Calculated properties

boron subphosphide (space group R-3m), electron transport by HSE06 + SOC -> Seebeck coefficient S at T = 900 K and doping concentration 1e+18 cm⁻³ -632 μV K⁻¹, Seebeck coefficient S at T = 900 K and doping concentration 1e+19 cm⁻³ -434 μV K⁻¹, Seebeck coefficient S at T = 900 K and doping concentration 1e+20 cm⁻³ -242 μV K⁻¹, Seebeck coefficient S at T = 900 K and doping concentration 1e+21 cm⁻³ -94 μV K⁻¹
CrNbO6Sr2 (space group C2/m), +1% uniaxial strain along [010] by CAM-B3LYP (remark: not the ground state) -> highest spin magnetic moment among all atomic sites 2.569 μB, total energy per atom referenced to zero strain 1.049 meV/atom, uniaxial stress (tension positive) 2.737 GPa